Calculated properties

According to r²SCAN, K2ScUS4 in P2/m, no. 10 has a D(E_F) with spin-orbit interaction of 0.15 per eV per atom.
At the r²SCAN level, La2CoIrN in P4/mmm shows a D(E_F) with spin-orbit interaction of 0.37 per eV per atom and a cohesive energy per atom with spin-orbit coupling (SOC) of 5.44 eV per atom.
At the r²SCAN level, NiIrZn in C2/m, no. 12 shows a D(E_F) with spin-orbit interaction of 0.55 per eV per atom and a cohesive energy per atom with spin-orbit coupling (SOC) of 4.30 eV per atom.
At the r²SCAN level, Mg2PdAgAu4 in P4/mmm, no. 123 shows a D(E_F) with spin-orbit interaction of 0.30 per eV per atom.